{"compound": "trigonal RuRhCo2", "space_group": "P3m1", "method": "PBEsol", "volume of the unit cell (4 atoms) [Å³]": 48.19}
{"compound": "triclinic YZr5O12", "space_group": "P1", "method": "r2SCAN", "volume of the unit cell (18 atoms) [Å³]": 212.2, "volume per atom [Å³]": 11.79}
{"compound": "monoclinic Sn2S3", "space_group": "C2/m", "method": "rVV10", "volume of the unit cell (Z = 2) [Å³]": 239.9}
{"compound": "trigonal ScGa2N3", "space_group": "P3m1", "method": "PBEsol", "volume of the unit cell [Å³]": 73.91, "number of formula units Z": 1}